Calculated properties

crystal, space group, theory, result
4H-BaO3Ru, -, r²SCAN, one-dimensional rms displacement of Ba atoms at 298 K 0.093 Å; one-dimensional rms displacement of Ru atoms at 298 K 0.060 Å; one-dimensional rms displacement of O atoms at 298 K 0.088 Å
orthorhombic CsNaO3Ti, Cmcm, r²SCAN, one-dimensional rms displacement of Cs atoms at 298 K 0.114 Å; one-dimensional rms displacement of Na atoms at 298 K 0.112 Å; one-dimensional rms displacement of Ti atoms at 298 K 0.080 Å; one-dimensional rms displacement of O atoms at 298 K 0.103 Å